DFT results

Au3 Ba4 In1 [Pmm2, No. 25]
functional: r2SCAN
unscreened plasma energy of free electrons: 2.91 eV
least unscreened plasma energy over polarisations: 1.58 eV
lowest plasmon: 7.26 eV
plasmonic quality −ε1/ε2 at 633 nm: 0.56
sunlight absorbed by an opaque piece: 45 %
daylight through a 10 nm film: 53 %

Mo6GaGe [Pm-3]
functional: r2SCAN
unscreened plasma energy of free electrons: 5.14 eV
lowest plasmon: 22.53 eV
sunlight absorbed by an opaque piece: 38 %
daylight through a 10 nm film: 12 %
mean interband ε2 from 800 to 2500 nm: 43

La10 O3 Sn4 [I4/mmm, No. 139]
functional: r2SCAN
unscreened plasma energy of free electrons: 3.14 eV
least unscreened plasma energy over polarisations: 1.87 eV
plasmonic quality −ε1/ε2 at 633 nm: 0.01
sunlight absorbed by an opaque piece: 48 %
daylight through a 10 nm film: 36 %
mean interband ε2 from 800 to 2500 nm: 22

AgMn7O12 [Im-3]
functional: r2SCAN+U
unscreened plasma energy of free electrons: 2.66 eV
sunlight absorbed by an opaque piece: 73 %
daylight through a 10 nm film: 68 %
mean interband ε2 from 800 to 2500 nm: 4.7

Ag2 La2 Sr1 [P4/mbm, No. 127]
functional: r2SCAN
unscreened plasma energy of free electrons: 2.63 eV
least unscreened plasma energy over polarisations: 2.57 eV
lowest plasmon: 10.47 eV
plasmonic quality −ε1/ε2 at 633 nm: 0.70
sunlight absorbed by an opaque piece: 38 %
daylight through a 10 nm film: 43 %

Ga3 Mg1 Pd4 Sr2 [P-4m2, No. 115]
functional: r2SCAN
unscreened plasma energy of free electrons: 4.90 eV
least unscreened plasma energy over polarisations: 4.43 eV
lowest plasmon: 11.41 eV
plasmonic quality −ε1/ε2 at 633 nm: 1.2
sunlight absorbed by an opaque piece: 29 %
daylight through a 10 nm film: 42 %

In1 Mg5 Sn2 [Immm, No. 71]
functional: r2SCAN
unscreened plasma energy of free electrons: 6.19 eV
least unscreened plasma energy over polarisations: 5.23 eV
lowest plasmon: 11.94 eV
plasmonic quality −ε1/ε2 at 633 nm: 0.70
sunlight absorbed by an opaque piece: 24 %
daylight through a 10 nm film: 16 %

Nb2 Ta4 W5 [P-1, No. 2]
functional: r2SCAN
unscreened plasma energy of free electrons: 6.53 eV
least unscreened plasma energy over polarisations: 6.16 eV
lowest plasmon: 23.75 eV
plasmonic quality −ε1/ε2 at 633 nm: 0.13
sunlight absorbed by an opaque piece: 34 %
daylight through a 10 nm film: 21 %

Ir1 Mn1 Rh1 W1 [Pmmm, No. 47]
functional: r2SCAN
unscreened plasma energy of free electrons: 5.56 eV
least unscreened plasma energy over polarisations: 5.37 eV
sunlight absorbed by an opaque piece: 38 %
daylight through a 10 nm film: 9 %
width of hyperbolic range: 0.00 eV
mean interband ε2 from 800 to 2500 nm: 32

In1 La1 Mg1 Sc1 [F-43m, No. 216]
functional: r2SCAN
unscreened plasma energy of free electrons: 2.51 eV
lowest plasmon: 11.61 eV
plasmonic quality −ε1/ε2 at 633 nm: 0.07
sunlight absorbed by an opaque piece: 44 %
daylight through a 10 nm film: 24 %
mean interband ε2 from 800 to 2500 nm: 30

Ca2 In2 N1 Sr2 [I4_1/amd, No. 141]
functional: r2SCAN
unscreened plasma energy of free electrons: 2.31 eV
least unscreened plasma energy over polarisations: 1.61 eV
lowest plasmon: 7.03 eV
sunlight absorbed by an opaque piece: 55 %
daylight through a 10 nm film: 31 %
width of hyperbolic range: 0.06 eV

Au8 Ba1 Bi3 [P3m1, No. 156]
functional: r2SCAN
unscreened plasma energy of free electrons: 2.88 eV
least unscreened plasma energy over polarisations: 2.53 eV
lowest plasmon: 10.70 eV
plasmonic quality −ε1/ε2 at 633 nm: 0.25
sunlight absorbed by an opaque piece: 37 %
daylight through a 10 nm film: 19 %

Ni4 Ta1 Ti1 [P4/mmm, No. 123]
functional: r2SCAN
unscreened plasma energy of free electrons: 4.00 eV
least unscreened plasma energy over polarisations: 2.80 eV
lowest plasmon: 13.86 eV
sunlight absorbed by an opaque piece: 47 %
daylight through a 10 nm film: 16 %
width of hyperbolic range: 0.00 eV

L10 PdZn
functional: r2SCAN
unscreened plasma energy of free electrons: 7.46 eV
least unscreened plasma energy over polarisations: 6.29 eV
plasmonic quality −ε1/ε2 at 633 nm: 0.77
sunlight absorbed by an opaque piece: 30 %
daylight through a 10 nm film: 42 %
width of hyperbolic range: 0.00 eV

Au3 Sn4 [C2/m, No. 12]
functional: r2SCAN
unscreened plasma energy of free electrons: 6.25 eV
least unscreened plasma energy over polarisations: 5.40 eV
lowest plasmon: 12.74 eV
plasmonic quality −ε1/ε2 at 633 nm: 0.89
sunlight absorbed by an opaque piece: 24 %
daylight through a 10 nm film: 17 %

CoTeSe2 [C2/m]
functional: r2SCAN
unscreened plasma energy of free electrons: 3.99 eV
least unscreened plasma energy over polarisations: 2.33 eV
lowest plasmon: 20.11 eV
sunlight absorbed by an opaque piece: 44 %
daylight through a 10 nm film: 23 %
width of hyperbolic range: 0.24 eV

Cu1 Pd1 Y1 [C2/m, No. 12]
functional: r2SCAN
unscreened plasma energy of free electrons: 4.31 eV
least unscreened plasma energy over polarisations: 3.92 eV
lowest plasmon: 9.59 eV
plasmonic quality −ε1/ε2 at 633 nm: 0.07
sunlight absorbed by an opaque piece: 41 %
daylight through a 10 nm film: 29 %

AcRuIrGe2 [I-4m2]
functional: r2SCAN
unscreened plasma energy of free electrons: 3.85 eV
least unscreened plasma energy over polarisations: 2.99 eV
lowest plasmon: 14.24 eV
sunlight absorbed by an opaque piece: 51 %
daylight through a 10 nm film: 29 %
width of hyperbolic range: 0.17 eV

Si1 Zn1 Zr4 [P4/mcc, No. 124]
functional: r2SCAN
unscreened plasma energy of free electrons: 3.28 eV
least unscreened plasma energy over polarisations: 2.89 eV
lowest plasmon: 16.58 eV
plasmonic quality −ε1/ε2 at 633 nm: 0.13
sunlight absorbed by an opaque piece: 41 %
daylight through a 10 nm film: 25 %

As1 In1 Ni2 [Pbcm, No. 57]
functional: r2SCAN
unscreened plasma energy of free electrons: 4.61 eV
least unscreened plasma energy over polarisations: 4.22 eV
lowest plasmon: 15.92 eV
plasmonic quality −ε1/ε2 at 633 nm: 0.32
sunlight absorbed by an opaque piece: 37 %
daylight through a 10 nm film: 31 %

Pt1 Sn1 Sr1 Zn2 [Imm2, No. 44]
functional: r2SCAN
unscreened plasma energy of free electrons: 5.09 eV
least unscreened plasma energy over polarisations: 4.33 eV
lowest plasmon: 12.10 eV
plasmonic quality −ε1/ε2 at 633 nm: 0.70
sunlight absorbed by an opaque piece: 34 %
daylight through a 10 nm film: 28 %

Ga1 Ni1 Y1 [P-62m, No. 189]
functional: r2SCAN
unscreened plasma energy of free electrons: 4.09 eV
least unscreened plasma energy over polarisations: 3.43 eV
lowest plasmon: 14.31 eV
sunlight absorbed by an opaque piece: 42 %
daylight through a 10 nm film: 21 %
width of hyperbolic range: 0.00 eV

TaVMoFe [F-43m]
functional: r2SCAN
unscreened plasma energy of free electrons: 4.82 eV
lowest plasmon: 10.56 eV
plasmonic quality −ε1/ε2 at 633 nm: 0.02
sunlight absorbed by an opaque piece: 37 %
daylight through a 10 nm film: 16 %
mean interband ε2 from 800 to 2500 nm: 51

Co3 Rh3 Ta2 [Pmmm, No. 47]
functional: r2SCAN
unscreened plasma energy of free electrons: 4.01 eV
least unscreened plasma energy over polarisations: 3.29 eV
lowest plasmon: 15.54 eV
sunlight absorbed by an opaque piece: 41 %
daylight through a 10 nm film: 9 %
width of hyperbolic range: 0.00 eV